Simulation summary

- tetragonal HfNi2ZnSb2 (I-42d, no. 122): r2SCAN energy of formation -0.49 eV/atom
- α-VO(TeO3): r2SCAN+U mean on site force constant (V) 421 N/m, mean on site force constant (Te) 413 N/m, mean on site force constant (O) 221 N/m
- HfSiP2 (Pm): PET-OMAD-S (machine-learned potential) lowest optical phonon at the zone centre (negative if imaginary) 144.2 cm⁻¹
- trigonal RaMn2F6 (P-31m, no. 162): r2SCAN+U site moments (Mn) 4.27 μB, site moments (F) 0.06 μB
- orthorhombic Ho3Ag3Ga8 (Immm, no. 71): r2SCAN reflectance (450 nm) 59 %, reflectance (550 nm) 60 %, reflectance (633 nm) 61 %, reflectance (650 nm) 61 %
- trigonal BiGaTeO6 (P312, no. 149): r2SCAN electrons per atom (filled shells, Ga 4p) 0.7, band centre from the valence band top (filled shells, Ga 4p) -4.41 eV, electrons per atom (filled shells, Te 5s) 0.7, band centre from the valence band top (filled shells, Te 5s) -10.03 eV, electrons per atom (filled shells, Te 5p) 1.3, band centre from the valence band top (filled shells, Te 5p) -5.86 eV
- orthorhombic MgCaZn3Se5 (Imm2, no. 44): r2SCAN lowest optical phonon at the zone centre (negative if imaginary) 25.70 cm⁻¹, mean electronic relative permittivity 5.338, long-wavelength refractive index (mean over directions) 2.310
- substitutional Te on Ge or Si sites at the Si0.5Ge0.5/Si(001) interface, 1.69×10¹⁴ per cm²: HSE06 (remark: the alloy is an ordered stand-in) energy relative to the main interface site (in place of Si, in the interior of Si) 0.04 eV, energy relative to the main interface site (in place of Si, in the third atomic layer of Si) 0.00 eV, energy relative to the main interface site (in place of Si, in the second atomic layer of Si) 0.01 eV, energy relative to the main interface site (in place of Si, in the interior of Si0.5Ge0.5) 0.07 eV
- (TaxRu1−x)2O5 (x = 0.75) (C2/c, no. 15), random solid solution: HSE06 computed band gap 2.20 eV
- uranyl fluoride, S_F center in a sheet, 1 in 14: r2SCAN (remark: doubtful: the result may have an error that comes from the set-up or the analysis) ionization energy 8.77 eV
- LaAuO (R-3m): r2SCAN hole mass (in the ab plane) 2.3 m_e, hole mass (along c) 0.56 m_e
- rhombohedral AlBN2 (R3m, no. 160), +0.8% uniaxial strain along [0001]: PBEsol on HSE06 bands with spin–orbit coupling (remark: doubtful) hole mobility at 300 K (along the stress) 11.13 cm²/(V s)
- tetragonal NbSiAs (P4/nmm, no. 129): r2SCAN resistivity times mean free path along worst axis 57.7 ×10⁻¹⁶ Ω m²
- Pd2GaSi (P4/mmm): PET-OMat-S (machine-learned potential) lowest optical phonon at the zone centre (negative if imaginary) 58.30 cm⁻¹
- cubic NbAl10 (Fd-3m, no. 227): r2SCAN energy of formation -0.10 eV/atom
- monoclinic Mg3Rh2In7 (C2/c, no. 15): r2SCAN field gradient Vzz (Rh) 0.78 ×10²¹ V/m², field gradient's asymmetry (Rh) 1